DFT results

DFT (r2SCAN) gives Fe2NiPt2Al [P2/m] a cell volume of 79.80 Å³, a number of formula units Z of 1 and a volume per atom of 13.30 Å³.
PET-OMat-S (machine-learned potential) gives Mn2CaSb2 [P-3m1] (remark: not the ground state; doubtful: it relaxed to a cell whose proportions differ from the given one's by over 8%) a cell volume V of 133.6 Å³, a number of atoms in the cell of 5 and a volume per atom of 26.71 Å³.
hybrid DFT (HSE06) gives ordered Hf0.5Zr0.5AsS [Imm2] a cell volume V of 227.0 Å³, a number of atoms in the cell of 12 and a volume per atom of 18.91 Å³.
DFT (r2SCAN) predicts that AuCs2Cl [Fm-3m] has a cell volume V of 603.1 Å³ and a number of formula units Z of 4.
DFT (r2SCAN) gives IrOsCaSi2 [I-4m2] a unit-cell volume (10 atoms) of 168.5 Å³.
DFT (r2SCAN) predicts that AlIn2As3 [P3m1] has a volume of the unit cell (Z = 1) of 159.1 Å³ and a volume per atom of 26.51 Å³.
DFT (PBEsol) gives NbO2 [I41/amd] a volume of the conventional unit cell of 139.7 Å³ and a number of formula units Z of 4.
hybrid DFT (HSE06) predicts that Bi2AuCuSr4 [P4/mmm] has a unit cell volume of 254.5 Å³ and a number of formula units Z of 1.
PET-OMat-S (machine-learned potential) gives GeSi3C3Sn [Cm] a unit-cell volume (Z = 2) of 224.3 Å³.
RPBE gives delta-WN a conventional cell volume of 20.94 Å³ and a number of formula units Z of 1.
DFT (r2SCAN) predicts that Nb2TiC2 [C2/c] has a unit cell volume of 257.8 Å³ and a number of atoms in the cell of 20.
SG4 predicts that SnLu2 [P63/mmc] has a unit-cell volume of 149.4 Å³ and a number of atoms in the cell of 6.
optB86b-vdW gives InSb3N2As2 [P3m1] (remark: doubtful: it relaxed to a cell whose proportions differ from the given one's by over 8%) a cell volume V of 199.5 Å³ and a number of atoms in the cell of 8.
r2SCAN+rVV10 gives CoVF8 [P21] a volume of the unit cell (Z = 2) of 258.6 Å³.
DFT (PBEsol) gives Pt5Li [P6/mmm] a unit cell volume of 103.5 Å³, a number of atoms in the cell of 6 and a volume per atom of 17.25 Å³.
DFT (r2SCAN) gives HfSc2SrO6 [R-3] a unit cell volume (hexagonal axes) of 453.1 Å³, a number of formula units Z of 3 and a volume per atom of 15.10 Å³.